Computed values

[r2SCAN+U+rVV10] MnC2O4 in P2_1/c, #14: unit cell volume (14 atoms) = 149.0 Å³, volume per atom = 10.64 Å³